DFT results

[r2SCAN] RaGd₂Si₃O₁₀ (P2₁/m): mean Bader charge (Ra) = 1.70 e, mean Bader charge (Gd) = 2.24 e, mean Bader charge (Si) = 3.32 e, mean Bader charge (O) = -1.61 e
[GAM] Ta2Re2Se5Te3 (P3m1) (remark: doubtful: it includes the strain energy of another functional's geometry): formation energy = 0.09 eV/atom
[r2SCAN] Sc₃Mg₃Zn₂ (R3m): resistivity times mean free path along worst axis = 24.1 ×10⁻¹⁶ Ω m²
[PBEsol] PdCoO₂ delafossite, biaxial ε_∥ = +1.2%, (0001) plane: lowest optical phonon at the zone centre (negative if imaginary) = 161.6 cm⁻¹
[r2SCAN] Al₉O₁₄ (C2/m): volume = 9.7 Å³/atom
[r²SCAN+rVV10] orthorhombic MgTi₂O₅(001)/orthorhombic Al₂TiO₅(010) stack: work of separation = 1.52 J/m², shortest distance across = 1.81 Å, interface dipole = -2.48 eV
[r²SCAN+rVV10] OsAs₄ (P2₁/c): bulk modulus = 137 GPa
[r²SCAN + spin-orbit coupling] orthorhombic Sr₂Si, electrons (remark: The undoped crystal's own electrons and holes change the coefficient by 10 μV/K or more up to 10¹⁹ per cm³ at 900 K, and the second set's often at heavier doping and lower temperature too. Those values hang on the gap, and on giving electrons and holes the same relaxation time. r2SCAN usually makes a gap too narrow): highest power factor over relaxation time (with a coefficient of at least 100 microvolt per K, 300 K) = 2.7 ×10¹⁰ W/(m K² s)